Simulation summary

formula  symmetry  method  result
hexagonal Nb3 Si3 V2  #193  r²SCAN  unit cell volume (Z = 2) 235.4 Å³
orthorhombic Lu1 Ni1 Si3  #65  HSE  unit cell volume (Z = 4) 312.8 Å³
orthorhombic Pt1 Sb1 Sn1  #31  r2SCAN+rVV10  unit cell volume (Z = 2) 139.5 Å³
monoclinic Cl1 Cs1 F1 I1  #11  r²SCAN  unit cell volume (8 atoms) 307.5 Å³
FeTe  Cmcm  AM05  unit cell volume 143.4 Å³; number of formula units Z 4
hexagonal Cu3 Ni2 Pt1  #187  r²SCAN  unit cell volume (6 atoms) 72.09 Å³
1T-NbSe₂  -  r2SCAN+rVV10  unit cell volume (Z = 1) 66.09 Å³; volume per atom 22.03 Å³
CuAlTe2  I-42d  PBE+D3  unit cell volume 430.2 Å³; number of formula units Z 4
orthorhombic Al1 Cl1 O1  #59  r²SCAN  unit cell volume 91.56 Å³; number of formula units Z 2
hexagonal Rh1 Sn1  #194  PET-OMat-S (machine-learned potential)  unit cell volume (Z = 2) 78.45 Å³
monoclinic C2 Ge1 Si2 Sn1  #8  r²SCAN  unit cell volume 182.3 Å³; number of formula units Z 2
CsMg4PAs2  P4/mmm  LDA  unit cell volume 197.0 Å³; number of formula units Z 1
L12 TiCo3  Pm-3m  GGA-PBEsol  unit cell volume (Z = 1) 43.92 Å³
CaBeP2  Pnma  r²SCAN  unit cell volume 274.1 Å³; number of atoms in the cell 16; volume per atom 17.13 Å³
tetragonal Al1 Ge1 Pr1  #109  r²SCAN  unit cell volume (Z = 4) 272.0 Å³; volume per atom 22.67 Å³
InGa5Se5S  Cm  rev-vdW-DF2  unit cell volume (24 atoms) 603.7 Å³; volume per atom 25.15 Å³
rock-salt NaCl  -  r²SCAN  unit cell volume (Z = 4) 174.3 Å³; volume per atom 21.79 Å³
tetragonal In1 Nb1 O6 Pb2  #123  GGA-PBEsol  unit cell volume 137.3 Å³; number of formula units Z 1
rhombohedral Au3 Na1 Si1  #166  r²SCAN  unit cell volume (hexagonal axes, Z = 6) 723.6 Å³; volume per atom 24.12 Å³
hexagonal Mo2 Nb1 S8 Sn1  #187  rev-vdW-DF2  unit cell volume 231.1 Å³; number of atoms in the cell 12
L12 HfAl₃  -  MACE-MPA-0 (machine-learned potential)  unit cell volume (Z = 1) 67.56 Å³
hexagonal Al2 C1 In1  #194  AM05  unit cell volume (Z = 2) 117.2 Å³; volume per atom 14.64 Å³
monoclinic Cl1 O7 Rb2  #11  r²SCAN  unit cell volume (Z = 2) 368.4 Å³
orthorhombic As2 K2 Pt1  #63  r²SCAN  unit cell volume (Z = 4) 563.0 Å³